Compound	Space group	Method	Result
SrZn intermetallic	R-3m, no. 166	MACE-MPA-0 (machine-learned potential)	volume 35 Å³ per atom
ordered AlP0.4As0.6	C2, no. 5	hybrid DFT (HSE06)	calculated band gap 2.2 eV
PtAg2CuAl4 intermetallic	P3m1, no. 156	LDA (VWN)	density of states within about 0.2 eV of the Fermi level 0.182 states/eV per atom
Mn3H13P7O17	P1, no. 1	r²SCAN+U+rVV10	exfoliation energy 4.6 meV/Å²